Computed values

DFT-PBEsol predicts that SrCoO6Br in P312 (-1% uniaxial strain along [0001]) has a volume per atom of 12.3 A^3/atom.
r2SCAN+rVV10 gives melt-quenched amorphous Ge$_6$As$_6$Sb$_{13}$Se$_{75}$ (remark: a learned potential made the glass; its conductivities tend to be high) a Cahill minimum lattice thermal conductivity at 300 K of 0.25 W/m·K, a high-T Cahill-Watson-Pohl minimum thermal conductivity of 0.25 W/m·K, a longitudinal sound speed c$_L$ of 2.12 km s⁻¹ and a shear-wave velocity V$_S$ of 1.13 km s⁻¹.
DFT-r2SCAN gives KEuP4O12 in P21/c a stiffness coefficient c$_{44}$ of 49.1 GPa, a stiffness coefficient c$_{55}$ of 32.1 GPa, a stiffness coefficient c$_{66}$ of 37.6 GPa, a stiffness coefficient c$_{15}$ of -6.4 GPa, a stiffness coefficient c$_{25}$ of -15.3 GPa and a stiffness coefficient c$_{35}$ of -14.3 GPa.
LAK predicts that cubic NiCo$_3$ in Pm-3m, #221 has a theoretical VBM–CBM gap of 0.00 eV.
DFT-r2SCAN gives cubic CeNi$_4$PdH$_7$ in F-43m, #216 a Ce 5d electron count per atom (filled states) of 2.1, a cerium 5d band centre (filled states only, Fermi level at zero) of -4.00 eV, a Ce 4f electron count per atom (filled states) of 1.2, a cerium 4f band centre (filled states only, Fermi level at zero) of -0.34 eV, a Ni 3d electron count per atom (filled states) of 8.9 and a nickel 3d band centre (filled states only, Fermi level at zero) of -2.00 eV.
DFT-r2SCAN predicts that orthorhombic ScTi$_3$V$_4$W$_4$B$_8$C$_4$ in Amm2, #38 has a volume per atom of 10.2 A^3/atom.
DFT-r2SCAN gives the (010) surface of Bi4Ru2O11 in P-1 (ending in BiO over O and Bi) a μ$_{loc}$ (topmost Ru atoms) of 1.23 Bohr magnetons.
DFT-r2SCAN predicts that hexagonal VAs in P-6m2, #187 has an EFG tensor eigenvalue V$_{zz}$ for V of -0.40 ×10²¹ V/m², an EFG asymmetry parameter η at the V site of 0.00, a V NQCC (absolute value) of 0.507 MHz, a highest V NQR frequency of 0.109 MHz, an EFG tensor eigenvalue V$_{zz}$ for As of -3.45 ×10²¹ V/m² and an EFG asymmetry parameter η at the As site of 0.00.
r2SCAN+rVV10 gives orthorhombic MgSn$_2$Sb$_2$ in Cmc2$_1$, #36 a stiffness coefficient c$_{11}$ of 73.3 GPa, a stiffness coefficient c$_{12}$ of 41.8 GPa, a stiffness coefficient c$_{13}$ of 23.9 GPa, a stiffness coefficient c$_{22}$ of 64.8 GPa, a stiffness coefficient c$_{23}$ of 28.0 GPa and a stiffness coefficient c$_{33}$ of 34.8 GPa.
DFT-HSE06 gives a C atom occupying an O lattice site adjacent to a Ta atom occupying a Hf lattice site (C$_{O}$–Ta$_{Hf}$) in monoclinic HfO$_2$ in P2$_1$/c, #14 (remark: at or just beyond a band edge in HSE06) a transition level ε(-2/-3) measured from the VBM of 5.99 eV and a transition level ε(-2/-3) measured down from the CBM of -0.30 eV.
DFT-r2SCAN predicts that CaPb2Te2Se in Immm has a density ρ of 6.728 g cm⁻³, a mean nearest-neighbour distance of 3.129 Å, a unit cell dimension a of 4.491 Å, a unit-cell parameter b of 6.404 Å, a unit cell dimension c of 13.54 Å and a mean distance d$_{avg}$ of the 6 nearest atoms from the Ca site of 3.180 Å.
DFT-HSE06 gives a Hf antisite on the Sr site (Hf$_{Sr}$) in perovskite SrHfS$_3$ (remark: further charges may be stable) a transition level ε(+2/+1) measured down from the CBM of 0.02 eV, a transition level ε(+1/0) measured from the VBM of 2.32 eV and a transition level ε(+1/0) measured down from the CBM of 0.00 eV.
DFT-PBEsol predicts that Al7PSb6 in I-4m2 has an electron effective mass of 0.21 m_0.
HSE06 + spin-orbit coupling predicts that tetragonal Hg$_2$Cd$_2$ZnSe$_5$ in I-4m2, #119 has a ratio of electrical conductivity to relaxation time at 600 K without doping of 0.0044 ×10¹⁸ per Ω m s and a ratio of electrical conductivity to relaxation time at 900 K without doping of 0.074 ×10¹⁸ per Ω m s.
r2SCAN + spin-orbit coupling gives holes in Rb7Au5O2 in Immm (remark: The undoped crystal's own electrons and holes change the coefficient by 10 μV/K or more up to 10¹⁸ per cm³ at 600 K and up to 10²⁰ at 900 K, and the second set's often at heavier doping and lower temperature too. Those values, of which some even have their sign reversed, hang on the gap, and on giving electrons and holes the same relaxation time. r2SCAN usually makes a gap too narrow) a maximum PF/τ at 300 K of 4.4 ×10¹⁰ W/(m K² s), a maximum PF/τ at 600 K of 4.2 ×10¹⁰ W/(m K² s) and a maximum PF/τ at 900 K of 3.7 ×10¹⁰ W/(m K² s).
r2SCAN+rVV10 gives triclinic C$_3$H$_6$N$_{14}$O$_2$ in P-1, #2 a hole eff. mass (11° from a) of 3.6 m_0 and a hole effective mass at 11° from the normal to the ac plane of 12 m_0.
DFT-PBEsol gives YTiAl in P4/nmm a lowest ω$_{opt}$(Γ) (< 0 if imaginary) of 104.0 cm⁻¹, a 300 K lattice-scattering resistivity in the basal plane of 101.3 uOhm cm, a c-axis ρ$_e$-ph at 300 K of 114.6 uOhm cm, a λ$_e$-ph of 0.531 and a 300 K electron mean free path of 1.949 nm.
the RPA on formation and cohesion (on r2SCAN's orbitals) predicts that Ca3Pd4Si4 in Immm has a RPA formation energy of -0.66 eV per atom and a RPA atomization energy per atom of 4.01 eV per atom.
DFT-r2SCAN gives tetragonal Mg$_3$Pd$_{12}$Pt in P4/mmm, #123 an absorptive part ε$_2$ of the interband dielectric function averaged from 800 to 2500 nm of 52.
HSE06 + spin-orbit coupling predicts that hole transport in orthorhombic MgHgSe$_2$ in Pmn2$_1$, #31 has a maximum PF/τ at 300 K of 4.5 ×10¹⁰ W/(m K² s), a maximum PF/τ at 600 K of 12 ×10¹⁰ W/(m K² s) and a maximum PF/τ at 900 K of 23 ×10¹⁰ W/(m K² s).
DFT-r2SCAN gives T′-phase La$_2$CuO$_4$ (remark: The state that began with all its spins parallel has lost its moments, and lies 41 meV per spin above this order in r2SCAN, which is far less than parallel spins do in the model. So its spins don't follow the model, and none of these values can be relied on) a magnetic transition temperature (MFA) of 309 K, a Θ$_{CW}$ of -331 K, a magnon band width of 484 meV and a maximum magnon velocity v$_{max}$ of 120 km s⁻¹.
DFT-r2SCAN gives triclinic CrCo$_3$Ni in P-1, #2 an average Bader volume per Cr atom of 10.0 Å^3, an average Bader volume per Co atom of 11.3 Å^3 and an average Bader volume per Ni atom of 11.3 Å^3.
MACE-MPA-0 (machine-learned potential) predicts that rhombohedral InB$_4$NAs$_4$ in R3m, #160 has a lowest ω$_{opt}$(Γ) (< 0 if imaginary) of 43.71 cm⁻¹.
r2SCAN+rVV10 predicts that triclinic C$_{12}$H$_{28}$N$_6$NiS$_2$ in P-1, #2 has a density of states effective mass for electrons of 11 m_0, an effective density of states in the conduction band at 300 K of 9.6e+20 cm⁻³, an energy of the next same-spin conduction band above the lowest conduction band of 0.44 eV, an energy separation to the opposite-spin conduction band minimum of 1.84 eV, a hole eff. mass of 4.5 m_0 and a valence band DOS mass of 3.8 m_0.
GW (G0W0@r2SCAN) predicts that rhombohedral InSiSe in R-3m, #166 has a theoretical smallest valence-to-conduction band separation at the same k-point of 1.59 eV, a quasi-particle pole strength at the valence band top of 0.77, a quasiparticle weight at the conduction band minimum of 0.79, a theoretical E$_g$^SOC of 1.57 eV and a theoretical smallest direct gap including spin–orbit coupling (SOC) of 1.57 eV.
DFT-r2SCAN predicts that tetragonal InGaSn$_6$ in P4/mmm, #123 has an In 5s projected DOS at the Fermi level (states/eV per In atom) of 0.17, an In 5p projected DOS at the Fermi level (states/eV per In atom) of 0.24, a Ga 4s projected DOS at the Fermi level (states/eV per Ga atom) of 0.11, a Ga 4p projected DOS at the Fermi level (states/eV per Ga atom) of 0.28, a Sn 5s projected DOS at the Fermi level (states/eV per Sn atom) of 0.087 and a Sn 5p projected DOS at the Fermi level (states/eV per Sn atom) of 0.42.
DFT-r2SCAN gives Nb2Ru5B2Sb in P4/mbm a B NQCC (absolute value) of 0.194 MHz, a highest B NQR frequency of 0.112 MHz, an EFG tensor eigenvalue V$_{zz}$ for Sb of 14.7 ×10²¹ V/m², an EFG asymmetry parameter η at the Sb site of 0.00, a Sb NQCC (absolute value) of 194 MHz and a highest Sb NQR frequency of 58.1 MHz.
r2SCAN+rVV10 gives rhombohedral InGeTe in R-3m, #166 a B$_0$ of 29 GPa.
r2SCAN + spin-orbit coupling predicts that orthorhombic SrCuScS$_3$ in Cmcm, #63 (remark: The undoped crystal's own electrons and holes change the coefficient by 10 μV/K or more up to 10¹⁸ per cm³ at 900 K, and the second set's often at heavier doping and lower temperature too. Those values hang on the gap, and on giving electrons and holes the same relaxation time. r2SCAN usually makes a gap too narrow) has an intrinsic thermopower at 600 K with a scattering rate proportional to the density of states of -325 μV K⁻¹ and an intrinsic thermopower at 900 K with a scattering rate proportional to the density of states of -317 μV K⁻¹.
DFT-r2SCAN gives orthorhombic PrCr$_2$B$_6$ in Immm, #71 a Pr 5d projected DOS at the Fermi level (states/eV per Pr atom) of 0.26, a Cr 3d projected DOS at the Fermi level (states/eV per Cr atom) of 1.02 and a B 2p projected DOS at the Fermi level (states/eV per B atom) of 0.092.
r2SCAN with HSE06 band edges predicts that a F atom occupying an O lattice site (F$_{O}$) in sillenite-type Bi$_{12}$GeO$_{20}$ (site 8c at 0.3 0.3 0.3) has a transition level ε(+1/-1) measured from the VBM of 3.32 eV and a transition level ε(+1/-1) measured down from the CBM of 0.30 eV.
DFT-HSE06 predicts that an O interstitial (O$_{i}$) in monoclinic S$_2$I$_2$O$_{11}$ in P2$_1$/c, #14 has a transition level ε(+3/+2) measured from the VBM of 0.23 eV, a transition level ε(+3/+2) measured down from the CBM of 4.10 eV, a transition level ε(+2/+1) measured from the VBM of 1.73 eV and a transition level ε(+2/+1) measured down from the CBM of 2.60 eV.